- LiBaP (space group No. 194): HSE06 hybrid DFT cell volume 152.1 Å³, number of atoms in the cell 6
- Sn3Si3N8 (space group No. 174): DFT (PBEsol) volume of the conventional unit cell (14 atoms) 183.4 Å³, volume per atom 13.10 Å³
- VMnZn (space group No. 107): SCAN+rVV10 cell volume V 73.60 Å³, number of atoms in the cell 6
- B3P2Sb (space group No. 44): MACE-MPA-0 (machine-learned potential) unit cell volume 165.3 Å³, number of formula units Z 2, volume per atom 13.78 Å³
- In2Ga2P3As (space group No. 160): DFT-LDA unit cell volume (hexagonal axes, 24 atoms) 555.1 Å³
- CsCl-type LaAg (space group No. 221): DFT (PBEsol) unit cell volume 52.85 Å³, number of formula units Z 1
- NaAcTe2 (space group No. 166): r²SCAN+D3(BJ) cell volume V (hexagonal axes, 12 atoms) 434.6 Å³
- NaBrF6 (space group No. 166): PET-MAD-S 1.6 (machine-learned potential) unit cell volume (hexagonal axes) 320.5 Å³, number of formula units Z 3
- SnGe4S5 (space group R3m): DFT (PBEsol) volume of the unit cell (hexagonal axes, 30 atoms) 604.1 Å³
- RuPd4NiSi3 (space group Amm2): MACE-MPA-0 (machine-learned potential) cell volume V 245.6 Å³, number of atoms in the cell 18, volume per atom 13.64 Å³
- AuHfN (space group No. 139): r2SCAN meta-GGA unit cell volume 194.0 Å³, number of formula units Z 4
- Li2WO4 (lithium tungstate) (space group No. 122): r2SCAN meta-GGA unit cell volume (Z = 4) 350.8 Å³
- PbO2 (lead dioxide) (space group No. 141): DFT (PBEsol) cell volume 193.7 Å³, number of formula units Z 4
- NbNiSe3 (space group No. 11): r²SCAN+rVV10 cell volume V 214.4 Å³, number of formula units Z 2, volume per atom 21.44 Å³
- Na2SnTeO6 (space group No. 163): r2SCAN meta-GGA conventional cell volume (Z = 2) 264.2 Å³
- SnSe2 (tin diselenide) (space group No. 227): DFT (PBEsol) unit-cell volume (Z = 16) 1269 Å³, volume per atom 26.44 Å³
- Fr2ScInI6 (space group No. 225): PET-MAD-S 1.6 (machine-learned potential) unit cell volume (40 atoms) 1891 Å³, volume per atom 47.27 Å³
- PtPd4 (space group R-3m): PET-OMat-S (machine-learned potential) unit cell volume (hexagonal axes, 15 atoms) 230.1 Å³
- BiSI (bismuth sulfoiodide) (space group No. 109): r²SCAN+rVV10 conventional cell volume (24 atoms) 814.8 Å³
- Sc2TiSiO7 (space group No. 8): DFT (PBEsol) cell volume 269.1 Å³, number of atoms in the cell 22
- CdSiAsCl (space group No. 156): rev-vdW-DF2 cell volume (8 atoms) 204.9 Å³
- Pb3HfTi2O9 (space group No. 25): DFT-LDA unit-cell volume 190.4 Å³, number of formula units Z 1, volume per atom 12.69 Å³
- ZnPb4S4Se (space group P1): HSE06 hybrid DFT volume of the conventional unit cell (10 atoms) 262.5 Å³
- ZnCN2 (space group I-42d): r²SCAN+D3(BJ) conventional cell volume (32 atoms) 411.2 Å³